| Compound | Symmetry | expt. | Method | Remark | Result |
|---|---|---|---|---|---|
| AuTlPb | F-43m | - | GGA-PBEsol | - | ω_log 5.3 meV; clean-limit London penetration depth 35 nm; ξ0 (clean limit) 593 nm; superconducting gap anisotropy on the Fermi surface 9 %; electron–phonon coupling constant times mean square phonon energy 32 meV² |
| TaN | P-62m | TaN (phase not stated): formation enthalpy -243.3 kJ/mol (298 K) | LDA | doubtful: it includes the strain energy of another functional's geometry | formation energy -1.56 eV/atom |